{"compound": "NpRb2O2Cl4", "space_group": "C2/m, No. 12", "method": "r2SCAN+rVV10 shifted to the HSE06 gap", "onset of direct absorption at 1 per μm [eV]": 4.45, "calculated onset above band gap [eV]": 1.14, "onset of direct absorption at 10 per μm [eV]": 4.54, "direct absorption at 589 nm [per μm]": 0.00, "efficiency of an ideal solar cell 0.5 μm thick by direct absorption [%]": 0.0}
{"compound": "ZnCr2Se4O12", "space_group": "Pc, No. 7", "method": "r2SCAN+U shifted to the HSE06 gap", "onset of direct absorption at 1 per μm [eV]": 4.30, "calculated onset above band gap [eV]": 0.34, "onset of direct absorption at 10 per μm [eV]": 5.42, "direct absorption at 589 nm [per μm]": 0.00, "efficiency of an ideal solar cell 0.5 μm thick by direct absorption [%]": 0.0}